Simulation summary

| crystal | space group | functional | remark | result |
|---|---|---|---|---|
| cubic BeNi2Ge | Fm-3m, no. 225 | r²SCAN | - | total spin moment 0.00 μB/formula unit |
| trigonal CdTi2MgC | P3m1, no. 156 | GGA-PBEsol | - | magnetic moment per formula unit 0.00 μB |
| tetragonal Ga3Co2Fe | P4/mmm, no. 123 | GGA-PBEsol | - | net moment 0.19 μB/formula unit |
| orthorhombic CoBaN | Cmcm, no. 63 | r²SCAN | - | magnetic moment per formula unit 0.00 μB |
| hexagonal nickel(II) sulfide | - | PBE+D3 | D3 may have made this false | net moment 0.00 μB/formula unit |
| orthorhombic Er2BaSe4 | Pnma, no. 62 | r2SCAN+rVV10 | 4f moments left out | net magnetic moment 0.00 μB per formula unit |
| triclinic Zr2Hf3Mg2O12 | P-1, no. 2 | GGA-PBE | - | total spin moment 0.00 μB/formula unit |
| tetragonal GaMn2Ta | P4/mmm, no. 123 | LDA | - | total magnetic moment 1.81 μB per formula unit |
| tetragonal SnIn2Ti5 | I4/mmm, no. 139 | r²SCAN | - | net magnetic moment 0.00 μB per formula unit |
| rhombohedral Mg2Mn3STe4 | R3m, no. 160 | LDA | not the ground state | magnetic moment per formula unit 15.0 μB |
| tetragonal Ta8CsB2Te8 | P422, no. 89 | r²SCAN | - | magnetic moment per formula unit 0.00 μB |
| Nb6FeAl | Pm-3 | rev-vdW-DF2 | - | magnetic moment 0.00 μB per formula unit |
| cubic lanthanum scandium gallium garnet | Ia-3d, no. 230 | r2SCANh | - | net magnetic moment 0.00 μB per formula unit |
| Mg18GeSe6S13 | R3 | r2SCAN+rVV10 | - | total magnetic moment 0.00 μB/formula unit |
| FeCoNi2 | P4/mmm | r²SCAN | - | magnetic moment per formula unit 6.01 μB |
| triclinic AlSiO6H5 | P1, no. 1 | r2SCAN+rVV10 | - | magnetic moment per formula unit 0.00 μB |
| HgAl2S4 | I-4 | HSE | - | magnetic moment 0.00 μB per formula unit |
| MgCr2HfN4 | P2/m | r²SCAN | - | total spin moment 0.00 μB/formula unit |
| tetragonal BiCdSrSb | I4/mmm, no. 139 | r2SCAN+rVV10 | - | total magnetic moment per formula unit 0.00 μB |
| orthorhombic Gd3SiSe2 | Immm, no. 71 | r2SCAN+rVV10 | - | total spin moment per formula unit 0.00 μB |
| tetragonal InTl2CsCl4 | I4mm, no. 107 | r2SCAN+rVV10 | - | magnetic moment 0.00 μB/formula unit |
| rhombohedral IrPtBr7 | R-3, no. 148 | r2SCAN+rVV10 | - | total magnetic moment per formula unit 0.00 μB |
| rhombohedral WHfLi2O6 | R3, no. 146 | GGA-PBEsol | - | magnetic moment 0.00 μB/formula unit |
| Be4B6O12Se | I-43m | r²SCAN | - | total spin moment per formula unit 0.00 μB |
| trigonal SbVAs2Cl2 | P3m1, no. 156 | LDA | another spin order may be lower | net magnetic moment 0.64 μB per formula unit |
| wurtzite beryllium telluride | - | r2SCAN+rVV10 | - | total spin moment 0.00 μB/formula unit |
| HfMoSn2Se8 | C2/m | OFR2 | not the ground state | total magnetic moment 1.77 μB per formula unit |
| trigonal Zn5O4 | P3m1, no. 156 | r²SCAN | - | total spin moment per formula unit 0.00 μB |
| monoclinic In2Gd2Se5S | Cm, no. 8 | rVV10 | another spin order may be lower | total magnetization per formula unit 14.0 Bohr magnetons |
| triclinic Nb24InLa7O72 | P1, no. 1 | r²SCAN | - | magnetic moment per formula unit 0.00 μB |
| V3PdSb3 | Ama2 | r2SCAN+rVV10 | - | total magnetic moment 0.00 μB per formula unit |
| orthorhombic Zn2Fe2OSe3 | C222, no. 21 | r²SCAN | - | total magnetic moment per formula unit 0.00 μB |